According to r2SCAN+U+rVV10, pyrochroite Mn(OH)2 (space group P-3m1, no. 164) has a C11 of 135 GPa, a C12 of 57.9 GPa, a C13 of 25.7 GPa, a C33 of 70.7 GPa, a C44 of 27.2 GPa and a C14 of -3.7 GPa.
According to r2SCAN meta-GGA, Ca2Rh2Sb (space group C2/c, no. 15) has a Vzz at the Sb nucleus of -6.72 ×10²¹ V/m², an asymmetry parameter η of the Sb EFG tensor of 0.55, an absolute value of eQV_zz/h at the antimony nucleus of 88.2 MHz and a Sb NQR frequency ν_NQR (highest line) of 25.1 MHz.
At the r2SCAN+U level, inverse spinel NiAl2O4 (space group Imma, no. 74) shows an E_above_hull of 61 meV/atom and a mass per unit volume of 4.43 g/cc. In experiments on NiAl2O4 (cubic, Fd-3m), the density is 4.45 g/cm³ (theoretical density).
At the r2SCAN meta-GGA level, Sc2As (space group P4/nmm, no. 129) shows a Sc–As nearest-neighbor distance of 2.75 Å and a smallest scandium–scandium separation d_min of 2.82 Å.
According to r2SCAN+rVV10, CsAsSe2 (space group P21/c) has a selenium 4p band centre (filled states only, valence band top at zero) of -1.82 eV.
At the AM05 level, RbLaTl2Br6 (space group R3, no. 146) (remark: doubtful: it includes the strain energy of another functional's geometry) shows an E_form of -1.53 eV/atom.
According to r2SCAN with HSE06 band edges, Nd on Zn's site in Zn4P6N12S (space group I-43m) (remark: 4f levels left out) has a charge-state transition level (-2/-3) referenced to the VBM of 5.52 eV and a charge-state transition level (-2/-3) under the CBM of 0.31 eV.
According to r2SCAN meta-GGA, Rb5InPb8 (space group R-3m, no. 166) has a Vzz at the In nucleus of -10.4 ×10²¹ V/m², an asymmetry parameter η of the In EFG tensor of 0.00, an absolute value of eQV_zz/h at the indium nucleus of 194 MHz and an In NQR frequency ν_NQR (highest line) of 32.3 MHz.
According to GGA-PBEsol, TaAuAl (space group P4/nmm, no. 129) has a lowest optical-branch frequency at the BZ center (negative for an imaginary mode) of 66.83 cm^-1, a phonon-induced electrical resistivity parallel to the basal plane at 300 K of 21.86 uOhm cm, a c-axis electron-phonon resistivity at 300 K of 61.40 uOhm cm, an EPC constant λ of 0.507 and an electron mean free path λ (300 K) of 4.960 nm.
According to r2SCAN meta-GGA, Mg2CoSn2 (space group P21/m) has a bulk modulus (K) of 57.0 GPa.
At the HSE06 hybrid DFT level, La3TaSe7 (space group Cmcm, no. 63) shows a calculated Eg^dir of 1.393 eV.
At the r2SCAN meta-GGA level, Zr3PdZn8 (space group R3m, no. 160) shows a C11 of 202 GPa, a C12 of 84.2 GPa, a C13 of 77.5 GPa, a C33 of 204 GPa, a C44 of 61.7 GPa and a C14 of -5.6 GPa.